Computed values

Q: What does r2SCAN give for monoclinic NiRb2Se3 (No. 11)?
A: The cell volume is 358.0 Å³ and the number of formula units Z is 2.

Q: What does r2SCAN+rVV10 give for orthorhombic TiPb5O8 (No. 66)?
A: The cell volume (Z = 4) is 955.9 Å³.

Task: estimate the PBE result for monoclinic BiTl2P2S7 (No. 15).
Answer: cell volume 2719 Å³ and number of formula units Z 8

Task: estimate the PBEsol result for InGaAl2N3P (Cm).
Answer: cell volume 222.3 Å³ and number of atoms in the cell 16